When CsY2TlS4 in P-6m2, No. 187 is calculated with SCAN (remark: doubtful: the cell isn't fully relaxed), the cell volume (Z = 1) is 219.6 Å³.

When lithium niobate in C2/m, No. 12 is calculated with PET-OMat-S+D3(BJ) (machine-learned potential), the cell volume (20 atoms) is 240.8 Å³.

When PbSnSbF in Amm2, No. 38 is calculated with rev-vdW-DF2, the cell volume (Z = 2) is 213.4 Å³.

We ran r²SCAN+D4 on hexaiododisilane in R-3, No. 148 and found that its cell volume (hexagonal axes) is 1018 Å³ and its number of atoms in the cell is 24.

When TaWSn2S8 in Pmm2, No. 25 is calculated with r²SCAN+D3(BJ), the cell volume is 255.9 Å³, the number of formula units Z is 1 and the volume per atom is 21.33 Å³.

When Au4SnSiS6 in Cm, No. 8 is calculated with SevenNet-0+D3(BJ) (machine-learned potential), the cell volume is 536.2 Å³ and the number of formula units Z is 2.

We ran MACE-MPA-0+D3(BJ) (machine-learned potential) on LaSnAlTiO6 in F-43m, No. 216 and found that its cell volume (40 atoms) is 458.9 Å³ and its volume per atom is 11.47 Å³.

We ran DFT (r2SCAN) on LiI·H2O in Amm2, No. 38 and found that its cell volume is 187.6 Å³ and its number of formula units Z is 2.

When MgCrO3 in Cmcm, No. 63 is calculated with DFT (r2SCAN), the cell volume is 275.2 Å³ and the number of formula units Z is 4.

We ran DFT (r2SCAN) on La5InSe4 in I4/m and found that its cell volume (Z = 2) is 599.2 Å³.

We ran DFT (r2SCAN) on Ba2InGa3O8 in R-3m and found that its cell volume (hexagonal axes, 42 atoms) is 589.5 Å³ and its volume per atom is 14.04 Å³.

When BaSrHgSb2 in Cmc21 is calculated with r²SCAN+rVV10, the cell volume (Z = 4) is 694.0 Å³.

When VNiB in Cmcm, No. 63 is calculated with DFT (r2SCAN), the cell volume (12 atoms) is 113.6 Å³.

When A15 Zr3Au in Pm-3n is calculated with DFT-PBE, the cell volume is 168.4 Å³, the number of formula units Z is 2 and the volume per atom is 21.05 Å³.

We ran DFT (r2SCAN) on CsHf10RhZn3Bi4 in P4mm, No. 99 and found that its cell volume (Z = 1) is 471.2 Å³.

When K3PO2S2 in Pnma, No. 62 is calculated with r²SCAN+rVV10, the cell volume (32 atoms) is 710.4 Å³.

We ran SCAN on cesium carbonate in P21/c, No. 14 and found that its cell volume (24 atoms) is 502.6 Å³.

We ran DFT (LDA) on TiCd2Sn in P4/mmm, No. 123 and found that its cell volume (4 atoms) is 74.83 Å³.

We ran DFT-PBEsol on LuSc3Ru6Ni2 in R3m, No. 160 and found that its cell volume (hexagonal axes, Z = 3) is 555.1 Å³ and its volume per atom is 15.42 Å³.

We ran DFT (r2SCAN) on CaMg2Zn6 in P6/mmm, No. 191 and found that its cell volume is 163.1 Å³ and its number of formula units Z is 1.

When Sc8AlInSe2S4 in C2/m, No. 12 is calculated with DFT (r2SCAN), the cell volume (32 atoms) is 632.7 Å³.

We ran DFT-PBEsol on LiFe6Si4 in R-3m, No. 166 and found that its cell volume (hexagonal axes) is 381.3 Å³ and its number of formula units Z is 3.

When Sc3MgAu2 in Pmc21, No. 26 is calculated with DFT (r2SCAN), the cell volume is 249.5 Å³ and the number of formula units Z is 2.

We ran PET-OMat-S (machine-learned potential) on Ta2WSi6 in C222, No. 21 and found that its cell volume is 257.9 Å³ and its number of formula units Z is 2.

When RbAuH2I4 in I222 is calculated with MACE-MPA-0 (machine-learned potential), the cell volume (16 atoms) is 568.2 Å³.

When Ba5Nb2O10 in C2 is calculated with r²SCANh, the cell volume (34 atoms) is 557.3 Å³ and the volume per atom is 16.39 Å³.

When Ba2TiMnSe6 in P-3m1, No. 164 is calculated with DFT (r2SCAN) (remark: not the ground state), the cell volume (Z = 1) is 260.4 Å³ and the volume per atom is 26.04 Å³.

We ran SevenNet-0 (machine-learned potential) on CaMgRh4O8 in F-43m, No. 216 and found that its cell volume is 690.0 Å³ and its number of atoms in the cell is 56.

When CaPd2AsP in I4/mmm is calculated with DFT (r2SCAN), the cell volume (Z = 4) is 360.6 Å³.

We ran r²SCAN+rVV10 on Ba2Mg2Al15 in R-3m, No. 166 and found that its cell volume (hexagonal axes, 57 atoms) is 1135 Å³.

When AcAgO2 in R-3m is calculated with DFT (r2SCAN), the cell volume (hexagonal axes) is 254.6 Å³ and the number of formula units Z is 3.

We ran DFT (r2SCAN) on Pb2AlSnS5 in Cmc21, No. 36 and found that its cell volume (36 atoms) is 851.0 Å³.